Zn2Ag2TeO6 (#12) by r²SCAN => modulus of rigidity 24.7 GPa, Young's modulus E 67.0 GPa, Poisson ratio 0.35, volumetric mass density 6.18 g cm⁻³, K 63.4 GPa, elastic anisotropy (universal index) 17
InCuEr (#189) by r²SCAN => In-site Vzz -6.91 ×10²¹ V/m², EFG asymmetry parameter η at the In site 0.18, In quadrupolar coupling constant CQ (absolute value) 129 MHz, highest NQR transition frequency for In 21.4 MHz
P21/m Bi2In4S9(001) on Pnma GeSe(001) by r²SCAN+rVV10 with HSE06 band edges => valence-band edge of the film above that of the substrate -1.92 eV
AgRb2H3 (#69) by r²SCAN+rVV10 => calculated band-gap energy 1.62 eV
BS (I4/m) by r²SCAN => electronic dielectric constant 6.18, min. optical phonon freq. (Γ point) 105 1/cm, maximum phonon frequency ω_max at Γ (with NAC) 967 1/cm, average frequency of the IR-active modes 607 1/cm
C8H12N2O8Zn (#14) by r²SCAN + spin-orbit coupling => valence-band spin-splitting energy 0.00 meV, valence-band spin-splitting constant 0.00 eV Å, conduction-electron spin splitting 0.00 meV, CB spin-splitting coefficient α 0.00 eV Å
Ti3ZrTa4Si4 (#12) by PET-OMat-S (machine-learned potential) => formation energy from the elements -0.51 eV per atom
FeTaO4 (iron(III) tantalate) (#13), at 600 kelvin by r²SCAN+U => κL,a 4.9 W/mK, lattice thermal conductivity κl in the b direction 3.3 W/mK, κ_lat (c axis) 5.5 W/mK
antiferroelectric potassium cyanide, shear strain of +2.25% between the [001] and [100] directions by GGA-PBEsol => E(ε) − E(0) 0.226 meV per atom, tangential stress 0.152 GPa
CaPtAg (Imma) by r²SCAN => C44 52.9 GPa, C55 50.8 GPa, C66 29.1 GPa
CsAlSe2O8 (#12) by r²SCAN shifted to the HSE06 gap => long-wavelength index of refraction 1.64, electronic dielectric constant 2.70, optical constant n at 589 nm 1.66, optical anisotropy Δn in the long-wavelength limit 0.030, Δn at 589 nm 0.030, Abbe value 57
SbAsO4 (#11) by GW (G₀W₀@r²SCAN) => calculated smallest direct gap 5.88 eV, QP renormalization factor Z_VBM 0.79, QP weight at the CBM 0.82, calculated band gap including spin-orbit coupling 5.61 eV, calculated direct gap Eg,dir with spin-orbit coupling included 5.85 eV
CoSO4F (#2) by r²SCAN+U => atomic volume 12.0 A^3/atom
GdLiCl4 (#88) by r²SCAN => ratio of bulk modulus to shear modulus 3.28, longitudinal wave speed cL 4.01 km s⁻¹, vt 1.87 km s⁻¹, vm 2.11 km s⁻¹, characteristic Debye temperature Θ 220 K, minimum phonon thermal conductivity 0.53 W/mK
BiLaO4 (#15), Sn incorporated on the Bi sublattice by HSE => (3+/0) charge transition level above the VBM 1.13 eV, (3+/0) charge transition level below the CBM 1.32 eV, (0/−) charge transition level above the VBM 1.16 eV, (0/−) charge transition level below the CBM 1.30 eV
Sc5Se5S2 (#12) by r²SCAN => C11 137 GPa, C12 51.6 GPa, C13 50.1 GPa, C22 151 GPa, C23 42.5 GPa, C33 141 GPa